Calculations on BiO4W (C2/m, monoclinic) with r2SCAN+U yield a cell volume V of 323.0 Å³ and a number of atoms in the cell of 24.
Calculations on Sn3Ga (Pm-3m) with MACE-MPA-0 (machine-learned potential) yield a volume of the conventional unit cell (Z = 1) of 102.6 Å³.
With r2SCAN, we obtain for O2SeY2 (P-3m1, trigonal) a cell volume (5 atoms) of 86.60 Å³ and a volume per atom of 17.32 Å³.
Calculations on Sn4SSe2Te (R3m) with r2SCAN yield a cell volume V (hexagonal axes) of 680.1 Å³ and a number of atoms in the cell of 24.
Calculations on GaIn6Sn2 (C2/m, monoclinic) with r2SCAN yield a unit cell volume (Z = 2) of 463.0 Å³.
Calculations on Rb2AgRuF6 (Fm-3m) with PBEsol yield a cell volume of 655.2 Å³ and a number of atoms in the cell of 40.
With r2SCAN+D4+SOC, we obtain for ClPZn2 (P3m1, trigonal) a unit cell volume (4 atoms) of 88.34 Å³ and a volume per atom of 22.08 Å³.
Calculations on HfNiAs (P63/mmc) with PBEsol yield a unit cell volume (Z = 2) of 91.93 Å³ and a volume per atom of 15.32 Å³.